Simulation summary

In_Si at the graded SiO$_{2}$/Si(110) interface, incorporated dose: 1.59x10^14 at/cm2 by DFT-r2SCAN (remark: includes band bending; an idealized interface; this method failed its lab check) → potential step from the dopant (rise of SiO2's bands against Si's) 0.19 eV
Bi in place of Ge or Si at the interface of SiO2 on Si0.75Ge0.25(001), 1.66×10¹⁴ per cm² by DFT-HSE06 (remark: includes band bending; an idealized interface; this method failed its lab check) → potential step from the dopant (rise of SiO2's bands against Si0.75Ge0.25's) -0.31 eV